Crystal & Symmetry & System & Functional & Remark & Result & observed \\
\hline
bcc Na & - & - & AM05 & from a calculation that gave no moduli & c$_{44}$ 5.8 GPa; c$_{66}$ 5.8 GPa & C44 4.19 GPa (single crystal, 299 K, adiabatic) \\
La6InGe2 & P-62m & - & PET-OMat-S (machine-learned potential) & - & c$_{44}$ 20.98 GPa; Poisson's ratio ν$_H$ in the Hill approximation 0.335; longitudinal acoustic velocity (polycrystalline average) 3.146 km s⁻¹; transverse sound velocity v$_t$ of the polycrystalline aggregate 1.566 km s⁻¹; Θ$_D$ (elastic) 166.8 K & - \\
Al$_3$Co$_2$ & I4/mmm & - & PET-OMat-S (machine-learned potential) & - & c$_{44}$ 122.5 GPa; Poisson's ratio ν$_H$ in the Hill approximation 0.297; longitudinal acoustic velocity (polycrystalline average) 6.649 km s⁻¹; transverse sound velocity v$_t$ of the polycrystalline aggregate 3.571 km s⁻¹; Θ$_D$ (elastic) 512.6 K & - \\
Sn2Ge2SSeTe2 & No. 160 & - & PET-OMat-S (machine-learned potential) & - & c$_{44}$ 19.65 GPa; Poisson's ratio ν$_H$ in the Hill approximation 0.268; longitudinal acoustic velocity (polycrystalline average) 2.971 km s⁻¹; transverse sound velocity v$_t$ of the polycrystalline aggregate 1.672 km s⁻¹; Θ$_D$ (elastic) 183.2 K & - \\
RuSr$_2$N$_2$ & I4/mmm & - & GGA-PBEsol & - & c$_{44}$ 30.83 GPa; Poisson's ratio ν$_H$ in the Hill approximation 0.291; longitudinal acoustic velocity (polycrystalline average) 4.714 km s⁻¹; transverse sound velocity v$_t$ of the polycrystalline aggregate 2.557 km s⁻¹; Θ$_D$ (elastic) 320.6 K & - \\
Ga$_3$B$_2$As$_4$Sb & R3m & - & PET-OMat-S+D3(BJ) (machine-learned potential) & - & c$_{44}$ 42.45 GPa; Poisson's ratio ν$_H$ in the Hill approximation 0.254; Vickers hardness (empirical model) 7.231 GPa; longitudinal acoustic velocity (polycrystalline average) 5.180 km s⁻¹; transverse sound velocity v$_t$ of the polycrystalline aggregate 2.974 km s⁻¹; Θ$_D$ (elastic) 362.3 K & - \\
Al$_4$InP$_2$As$_3$ & R3m & - & PET-OMat-S (machine-learned potential) & - & c$_{44}$ 33.50 GPa; Poisson's ratio ν$_H$ in the Hill approximation 0.263; Vickers hardness (empirical model) 5.718 GPa; longitudinal acoustic velocity (polycrystalline average) 5.718 km s⁻¹; transverse sound velocity v$_t$ of the polycrystalline aggregate 3.244 km s⁻¹; Θ$_D$ (elastic) 374.9 K & - \\
CoPt$_4$Fe$_5$ & P4/mmm & - & EAM (force field) & - & c$_{44}$ 92.36 GPa; Poisson's ratio ν$_H$ in the Hill approximation 0.382; longitudinal acoustic velocity (polycrystalline average) 4.172 km s⁻¹; transverse sound velocity v$_t$ of the polycrystalline aggregate 1.822 km s⁻¹; Θ$_D$ (elastic) 264.0 K & - \\
Sc2ZrZn6 & P6/mmm & - & MACE-MPA-0 (machine-learned potential) & - & c$_{44}$ 46.89 GPa; Poisson's ratio ν$_H$ in the Hill approximation 0.224; longitudinal acoustic velocity (polycrystalline average) 4.926 km s⁻¹; transverse sound velocity v$_t$ of the polycrystalline aggregate 2.938 km s⁻¹; Θ$_D$ (elastic) 373.6 K & - \\
Al$_4$AgNi$_3$ & R3m & - & EAM (force field) & - & c$_{44}$ 31.34 GPa; Poisson's ratio ν$_H$ in the Hill approximation 0.331; longitudinal acoustic velocity (polycrystalline average) 4.750 km s⁻¹; transverse sound velocity v$_t$ of the polycrystalline aggregate 2.390 km s⁻¹; Θ$_D$ (elastic) 324.8 K & - \\
AuAgCo$_4$Y$_6$ & I4/mmm & - & r²SCAN & doubtful & c$_{44}$ 38.57 GPa; Poisson's ratio ν$_H$ in the Hill approximation 0.285; longitudinal acoustic velocity (polycrystalline average) 4.248 km s⁻¹; transverse sound velocity v$_t$ of the polycrystalline aggregate 2.330 km s⁻¹; Θ$_D$ (elastic) 280.9 K & - \\
Ag6SeO6 & R-3 & - & SevenNet-0 (machine-learned potential) & doubtful: it relaxed to a cell whose proportions differ from the given one's by over 8% & c$_{44}$ 20.98 GPa; Poisson's ratio ν$_H$ in the Hill approximation 0.427; longitudinal acoustic velocity (polycrystalline average) 3.141 km s⁻¹; transverse sound velocity v$_t$ of the polycrystalline aggregate 1.120 km s⁻¹; Θ$_D$ (elastic) 154.8 K & - \\
InYTe$_2$ & R$\bar{3}$m & - & SevenNet-l3i5 (machine-learned potential) & - & c$_{44}$ 12.83 GPa; Poisson's ratio ν$_H$ in the Hill approximation 0.289; longitudinal acoustic velocity (polycrystalline average) 2.826 km s⁻¹; transverse sound velocity v$_t$ of the polycrystalline aggregate 1.541 km s⁻¹; Θ$_D$ (elastic) 155.5 K & - \\
Sc$_2$CAs & P6$_3$/mmc & - & SevenNet-l3i5 (machine-learned potential) & - & c$_{44}$ 81.43 GPa; Poisson's ratio ν$_H$ in the Hill approximation 0.268; longitudinal acoustic velocity (polycrystalline average) 6.670 km s⁻¹; transverse sound velocity v$_t$ of the polycrystalline aggregate 3.753 km s⁻¹; Θ$_D$ (elastic) 490.1 K & - \\
Al$_3$NP$_2$ & P3m1 & in the Ga$_3$NP$_2$ lattice & PET-OMat-S (machine-learned potential) & - & c$_{44}$ 42.97 GPa; Poisson's ratio ν$_H$ in the Hill approximation 0.282; longitudinal acoustic velocity (polycrystalline average) 7.577 km s⁻¹; transverse sound velocity v$_t$ of the polycrystalline aggregate 4.172 km s⁻¹; Θ$_D$ (elastic) 530.7 K & - \\
SnIn$_4$Ca$_5$ & P4/mmm & - & MACE-MPA-0 (machine-learned potential) & - & c$_{44}$ 28.18 GPa; Poisson's ratio ν$_H$ in the Hill approximation 0.253; longitudinal acoustic velocity (polycrystalline average) 3.573 km s⁻¹; transverse sound velocity v$_t$ of the polycrystalline aggregate 2.054 km s⁻¹; Θ$_D$ (elastic) 221.3 K & - \\
AlIn$_4$P$_3$Sb$_2$ & I$\bar{4}$m2 & - & PET-OMat-S (machine-learned potential) & - & c$_{44}$ 34.66 GPa; Poisson's ratio ν$_H$ in the Hill approximation 0.278; Vickers hardness (empirical model) 3.957 GPa; longitudinal acoustic velocity (polycrystalline average) 4.258 km s⁻¹; transverse sound velocity v$_t$ of the polycrystalline aggregate 2.360 km s⁻¹; Θ$_D$ (elastic) 254.7 K & - \\
Fe$_4$RuTi$_5$ & P4/mmm & - & SevenNet-0 (machine-learned potential) & - & c$_{44}$ 15.10 GPa; Poisson's ratio ν$_H$ in the Hill approximation 0.421; longitudinal acoustic velocity (polycrystalline average) 5.567 km s⁻¹; transverse sound velocity v$_t$ of the polycrystalline aggregate 2.055 km s⁻¹; Θ$_D$ (elastic) 293.7 K & - \\
SnPb$_2$S$_2$Se & P3m1 & - & PET-OMat-S (machine-learned potential) & - & c$_{44}$ 27.17 GPa; Poisson's ratio ν$_H$ in the Hill approximation 0.292; longitudinal acoustic velocity (polycrystalline average) 3.170 km s⁻¹; transverse sound velocity v$_t$ of the polycrystalline aggregate 1.717 km s⁻¹; Θ$_D$ (elastic) 189.3 K & - \\
Al$_5$Ag & P4/mmm & - & EAM (force field) & - & c$_{44}$ 32.01 GPa; Poisson's ratio ν$_H$ in the Hill approximation 0.357; longitudinal acoustic velocity (polycrystalline average) 5.537 km s⁻¹; transverse sound velocity v$_t$ of the polycrystalline aggregate 2.612 km s⁻¹; Θ$_D$ (elastic) 342.8 K & - \\
Zn$_6$SSe$_4$Te & P3m1 & - & PET-MAD-S 1.6 (machine-learned potential) & - & c$_{44}$ 24.47 GPa; Poisson's ratio ν$_H$ in the Hill approximation 0.293; longitudinal acoustic velocity (polycrystalline average) 4.351 km s⁻¹; transverse sound velocity v$_t$ of the polycrystalline aggregate 2.355 km s⁻¹; Θ$_D$ (elastic) 274.6 K & - \\
PbLaSbO$_6$ & P312 & - & MACE-MPA-0+D3(BJ) (machine-learned potential) & - & c$_{44}$ 49.21 GPa; Poisson's ratio ν$_H$ in the Hill approximation 0.328; longitudinal acoustic velocity (polycrystalline average) 4.998 km s⁻¹; transverse sound velocity v$_t$ of the polycrystalline aggregate 2.528 km s⁻¹; Θ$_D$ (elastic) 342.0 K & - \\
AlYLaZn & F$\bar{4}$3m & - & GGA-PBEsol & - & c$_{44}$ 49.78 GPa; isotropically averaged Drude plasma energy 3.022 eV; direction-averaged ρλ 19.08 10⁻¹⁶ Ω m²; Poisson's ratio ν$_H$ in the Hill approximation 0.259; longitudinal acoustic velocity (polycrystalline average) 4.350 km s⁻¹; transverse sound velocity v$_t$ of the polycrystalline aggregate 2.481 km s⁻¹ & - \\
Cu$_5$Ag$_4$ & I4/mmm & - & EAM (force field) & doubtful: it relaxed to a cell whose proportions differ from the given one's by over 8% & c$_{44}$ 58.93 GPa; Poisson's ratio ν$_H$ in the Hill approximation 0.388; longitudinal acoustic velocity (polycrystalline average) 4.030 km s⁻¹; transverse sound velocity v$_t$ of the polycrystalline aggregate 1.726 km s⁻¹; Θ$_D$ (elastic) 237.8 K & - \\
Ga$_5$FeLu & P4/mmm & - & PET-OMat-S (machine-learned potential) & - & c$_{44}$ 56.57 GPa; Poisson's ratio ν$_H$ in the Hill approximation 0.242; longitudinal acoustic velocity (polycrystalline average) 4.438 km s⁻¹; transverse sound velocity v$_t$ of the polycrystalline aggregate 2.589 km s⁻¹; Θ$_D$ (elastic) 332.0 K & - \\
PtAu$_5$ & P$\bar{6}$2m & - & EAM (force field) & - & c$_{44}$ 22.95 GPa; Poisson's ratio ν$_H$ in the Hill approximation 0.417; longitudinal acoustic velocity (polycrystalline average) 3.241 km s⁻¹; transverse sound velocity v$_t$ of the polycrystalline aggregate 1.222 km s⁻¹; Θ$_D$ (elastic) 161.7 K & - \\
Pb$_4$CaSe$_4$S & I4/m & - & PET-OMat-S (machine-learned potential) & - & c$_{44}$ 15.69 GPa; maximum zone-centre vibrational frequency of the computational cell 182.4 cm⁻¹; CaPb$_4$S$_5$–CaPb$_4$Se$_5$ mixing energy (I4/m endmembers as reference) 4.282 meV atom⁻¹; Poisson's ratio ν$_H$ in the Hill approximation 0.273; longitudinal acoustic velocity (polycrystalline average) 3.418 km s⁻¹; transverse sound velocity v$_t$ of the polycrystalline aggregate 1.909 km s⁻¹ & - \\
ZnMg$_3$Ca & I4mm & - & SevenNet-0 (machine-learned potential) & doubtful: the cell is unstable against strain in DFT & c$_{44}$ 16.91 GPa; Poisson's ratio ν$_H$ in the Hill approximation 0.396 & - \\
Ga$_4$SbBi$_3$ & R3m & - & PET-MAD-S 1.6 (machine-learned potential) & - & c$_{44}$ 21.92 GPa; Poisson's ratio ν$_H$ in the Hill approximation 0.258; longitudinal acoustic velocity (polycrystalline average) 3.367 km s⁻¹; transverse sound velocity v$_t$ of the polycrystalline aggregate 1.923 km s⁻¹; Θ$_D$ (elastic) 201.8 K & - \\
SnGeSi$_{10}$ & P3m1 & - & GFN1-xTB (tight binding) & - & c$_{44}$ 32.56 GPa; Poisson's ratio ν$_H$ in the Hill approximation 0.298; Vickers hardness (empirical model) 5.583 GPa; longitudinal acoustic velocity (polycrystalline average) 6.702 km s⁻¹; transverse sound velocity v$_t$ of the polycrystalline aggregate 3.595 km s⁻¹; Θ$_D$ (elastic) 421.3 K & - \\